DFT results

Li₂InSbBr₆ (R3̄) was studied in r2SCAN+rVV10, where its dNN(Li–Br) equals 2.71 Å, its dNN(Sb–Br) equals 2.81 Å and its dNN(In–Br) equals 3.23 Å.
Within r2SCAN+rVV10, rhodium bromide (RhBr₃) (P3̄1c) is found to have a ΔE(VB1–VB2) of 0.00 eV.